First-principles data

1. Fe-Ni-Bi compound FeNi2Bi (space group Amm2): r²SCAN+rVV10 (remark: the magnetic order is undecided) total spin moment 4.11 μB/formula unit
2. ScNi2F8 (space group I-42m): PBE+U (remark: another spin order may be lower) net magnetic moment 4.99 μB per formula unit
3. Nb-In compound Nb7In (space group Im-3m): r²SCAN+rVV10 total magnetic moment per formula unit 0.00 μB
4. hafnium cobalt boride Hf2Co6B (space group Fm-3m): r²SCAN-L magnetic moment 2.82 μB per formula unit
5. lithium strontium antimonide LiSrSb2 (space group P4/nmm): r²SCAN+rVV10 magnetic moment 0.00 μB per formula unit
6. palladium germanide PdGe (space group Cmcm): r2SCAN magnetic moment 0.00 μB per formula unit
7. Y-Ru compound Y5Ru (space group P4/mmm): r2SCAN net magnetic moment 0.00 μB per formula unit
8. iron vanadium fluoride FeVF4 (space group Cmmm): r²SCAN+U magnetic moment 1.00 μB per formula unit
9. Sc-Ir-Ga compound ScIrGa (space group Cmcm): r2SCAN total magnetic moment 0.00 μB/formula unit
10. CuS2C2O6H6 (space group P-1): r2SCAN (remark: another spin order may be lower) magnetic moment 1.00 μB per formula unit
11. Sc-Pt compound Sc6Pt5 (space group Immm): r²SCAN+rVV10 total magnetic moment 0.00 μB per formula unit
12. manganese tin telluride MnSn4Te5 (space group I4): r²SCAN+rVV10 (remark: not the ground state) magnetic moment per formula unit 5.0 μB
13. lanthanum europium aluminum oxide LaEuAl3O7 (space group P21): r2SCAN magnetic moment per formula unit 7.00 μB
14. FOV (space group Pnma): PBEsol magnetic moment 2.00 μB/formula unit
15. CrKO8S2 (space group P-3): WC magnetic moment 3.0 μB per formula unit
16. scandium cobalt antimonide Sc3CoSb2 (space group Pnma): r2SCAN net magnetic moment 0.00 μB per formula unit
17. gadolinium aluminum oxide GdAlO3 (space group C2/m): PBE (remark: another spin order may be lower) magnetic moment 7.0 μB per formula unit
18. cesium indium selenide CsInSe2 (space group I4/mcm): r²SCAN+rVV10 magnetic moment per formula unit 0.00 μB
19. Y3MnAl3SiGe (space group P-6): r2SCAN (remark: another spin order may be lower) magnetic moment 2.39 μB/formula unit
20. Ru-Sn compound RuSn2 (space group Cmce): r2SCAN magnetic moment 0.00 μB per formula unit
21. S3SeSnV (space group P3m1): HSE06 (remark: another spin order may be lower) magnetic moment 1.02 μB per formula unit
22. manganese palladium telluride MnPd8Te2 (space group C2/m): r2SCAN magnetic moment 0.00 μB per formula unit
23. rhodium silver cadmium hydride RhAgCd2H2 (space group P4/mmm): r2SCAN magnetic moment 0.00 μB/formula unit
24. Y-Mn-Sn compound YMnSn2 (space group Pbam): r2SCAN total spin moment 3.8 μB per formula unit